First-principles data

| compound | symmetry | functional | result |
|---|---|---|---|
| RuBi2FeO6 | C2/m | PET-OMat-S (machine-learned potential) | unit cell volume 258.9 Å³; number of atoms in the cell 20; volume per atom 12.94 Å³ |
| CsH4BO4 | I-4 | PBE | unit cell volume (20 atoms) 255.6 Å³ |
| Heusler LiAg2Sn | - | r2SCAN | unit cell volume 290.2 Å³; number of atoms in the cell 16; volume per atom 18.13 Å³ |
| W7Mo | C2/m | PBE | unit cell volume 257.1 Å³; number of formula units Z 2; volume per atom 16.07 Å³ |
| Y2Mn3FeGe4 | C222 | PBEsol | unit cell volume 319.3 Å³; number of atoms in the cell 20; volume per atom 15.96 Å³ |
| MgZn2CdTe4 | Pm | PET-MAD-S 1.6 (machine-learned potential) | unit cell volume 250.5 Å³; number of atoms in the cell 8 |
| Mg2Cd4HgSe7 | R3m | PBEsol | unit cell volume (hexagonal axes) 1165 Å³; number of formula units Z 3 |
| Ba8LaRh7F40 | P-1 | r2SCAN | unit cell volume 884.8 Å³; number of formula units Z 1 |
| HfWO4 | F222 | PBEsol | unit cell volume 295.1 Å³; number of atoms in the cell 24 |
| NbCo6Ti5 | Cmmm | PBEsol | unit cell volume 310.4 Å³; number of atoms in the cell 24; volume per atom 12.93 Å³ |
| Ag2MnSe3S | Pmn2_1 | r²SCAN+rVV10 | unit cell volume 1555 Å³; number of atoms in the cell 70 |
| Si2N | P4_2/mnm | r2SCAN | unit cell volume (Z = 2) 133.3 Å³ |
| barium zirconate | I4/mcm | PET-OMat-S (machine-learned potential) | unit cell volume (20 atoms) 303.8 Å³ |
| InGeSbTe3 | P3m1 | SevenNet-0 (machine-learned potential) | unit cell volume (Z = 1) 189.6 Å³ |
| AuH4WNS4 | I-4 | HSE06+D3(BJ) | unit cell volume (Z = 2) 342.9 Å³; volume per atom 15.59 Å³ |
| NaSe | Immm | BLYP | unit cell volume (8 atoms) 219.3 Å³ |
| Cd2Ti4N3 | R-3m | r2SCAN | unit cell volume (hexagonal axes) 342.9 Å³; number of formula units Z 3; volume per atom 12.70 Å³ |
| CsLaZnTe3 | Cmcm | HSE06+D3 | unit cell volume (24 atoms) 865.2 Å³ |
| Nb3S5 | P4_2/n | r2SCAN | unit cell volume 604.8 Å³; number of formula units Z 4 |
| ZnIn2SnO6 | R3 | r2SCAN | unit cell volume (hexagonal axes) 361.8 Å³; number of atoms in the cell 30; volume per atom 12.06 Å³ |
| Ru4IrSi5 | R-3m | r2SCAN | unit cell volume (hexagonal axes) 376.5 Å³; number of formula units Z 3 |
| ZrO(C2O4) | C2/c | HSE06+D3 | unit cell volume (Z = 4) 406.1 Å³ |
| NiMn(CN)3 | C2/m | r2SCAN | unit cell volume 444.2 Å³; number of formula units Z 4 |
| BeCoF6 | R-3 | r2SCAN | unit cell volume (hexagonal axes, Z = 3) 223.4 Å³ |